Simulation summary

| crystal | theory | large-polaron mass m$_{pol}$ (electrons) [mₑ] |
|---|---|---|
| B1 rubidium fluoride | r2SCAN, with polar phonons by Feynman's polaron | 1.500 |